- barium lanthanum fluoride BaLa₂F₈ in C2/m: HSE HSE06 frequency of the strongest IR mode 234 cm^-1, IR intensity of the strongest mode (HSE06) 900 km/mol per formula unit, ΣI_IR/V (all modes, HSE06) 17.71 km/mol per Å³, relative contribution of the most intense peak to the total infrared intensity at the HSE06 level 29 %, highest Γ-point phonon frequency without LO–TO splitting (HSE06) 414 cm^-1